DFT (r2SCAN) predicts that marcasite-type ruthenium dinitride (at 600 K) has a frequency below which phonons contribute 50% of κL in 100 nm grains of 140 cm⁻¹ and a frequency below which phonons contribute 90% of κL in 100 nm grains of 368 cm⁻¹. r²SCAN+rVV10 with HSE06 band edges predicts that monolayer CF stacked on monolayer MoSi2N4 (remark: this method failed a lab check: barrier for holes) has a hole barrier from MoSi2N4 into CF of 3.12 eV.